[DFT (r2SCAN)] BaAlPaO5 [C2/c, #15]: electrons per atom (filled shells, Ba 5p) = 5.9, band centre from the valence band top (filled shells, Ba 5p) = -10.18 eV, electrons per atom (filled shells, Al 3p) = 0.7, band centre from the valence band top (filled shells, Al 3p) = -2.57 eV, electrons per atom (filled shells, Pa 6d) = 1.6, band centre from the valence band top (filled shells, Pa 6d) = -2.77 eV
[DFT (r2SCAN)] ScInOSe2 [P4/nmm]: density = 5.364 g/cm³, mean distance to the nearest neighbour = 2.412 Å, lattice constant a = 3.668 Å, lattice constant c = 15.36 Å, mean distance from the Sc site to its 4 nearest neighbours = 2.095 Å
[DFT (r2SCAN)] Hf2Mn3Ge4 [Fmmm, #69]: elastic constant (C11) = 289 GPa, elastic constant (C12) = 57.4 GPa, elastic constant (C13) = 54.4 GPa, elastic constant (C22) = 272 GPa, elastic constant (C23) = 72.8 GPa, elastic constant (C33) = 338 GPa
[HISS] CaAs2 [Pnma, #62], (001)-oriented surface, 5.2 Å film (remark: doubtful: it includes the strain energy of another functional's geometry): surface energy = 0.68 J/m²
[DFT (r2SCAN)] La5Ir2In [I4/mcm, #140]: states at the Fermi level per eV per atom of its element (La 5d) = 0.97, states at the Fermi level per eV per atom of its element (La 4f) = 0.10, states at the Fermi level per eV per atom of its element (Ir 5d) = 0.23, states at the Fermi level per eV per atom of its element (In 5s) = 0.029, states at the Fermi level per eV per atom of its element (In 5p) = 0.73
[HISS+SOC] Sc3Pd2Zn3 [P-62m, #189], (10-10)-oriented surface, 6.0 Å film: work function = 3.39 eV
[a fit to the RPA's screening (on r²SCAN's bands)] brannerite-type zinc metavanadate: inverse range of the screening = 1.41 Å⁻¹
[DFT (r2SCAN)] Hf3Pd2CuZn3 [P-62m]: electrons per atom (filled shells, Hf 5d) = 3.2, band centre from the Fermi level (filled shells, Hf 5d) = -2.44 eV, electrons per atom (filled shells, Pd 4d) = 9.2, band centre from the Fermi level (filled shells, Pd 4d) = -4.26 eV, electrons per atom (filled shells, Cu 3d) = 9.7, band centre from the Fermi level (filled shells, Cu 3d) = -3.36 eV
[MACE-MPA-0 (machine-learned potential)] Y2BiO2 [I4/mmm, #139]: formation energy = -2.77 eV per atom
[DFT (r2SCAN)] Sr2Rh4ZnGa3 [P-4m2, #115]: interband ε2 (3 eV) = 9.9, interband ε2 (5 eV) = 4.2
[DFT (r2SCAN)] V12MnAl3 [Pmmm, #47]: field gradient Vzz (Mn) = 0.65 ×10²¹ V/m², field gradient's asymmetry (Mn) = 0.30, quadrupole coupling size (Mn) = 5.19 MHz, highest NQR line (Mn) = 1.53 MHz
[r²SCAN+rVV10] C3H5AgOS2 [P21/c]: theoretical band gap = 2.00 eV
[DFT (r2SCAN)] PaCr2B6 [Immm, #71]: absorption of a small sphere in water (400 to 700 nm) = 15 μm²/μm³, absorption of a small sphere in water (700 to 1350 nm) = 4.3 μm²/μm³
[DFT (r2SCAN)] Cu4Au5Al [P4/mmm, #123]: electrons per atom (filled shells, Cu 3d) = 9.8, band centre from the Fermi level (filled shells, Cu 3d) = -2.56 eV, electrons per atom (filled shells, Au 5d) = 9.7, band centre from the Fermi level (filled shells, Au 5d) = -5.08 eV, electrons per atom (filled shells, Al 3p) = 2.5, band centre from the Fermi level (filled shells, Al 3p) = -4.99 eV
[DFT (r2SCAN)] Mn2GaC [R3m]: resistivity times mean free path along worst axis = 21.8 ×10⁻¹⁶ Ω m²
[hybrid DFT (HSE06)] BaSrYNbO6 [F-43m, #216]: theoretical band gap = 4.51 eV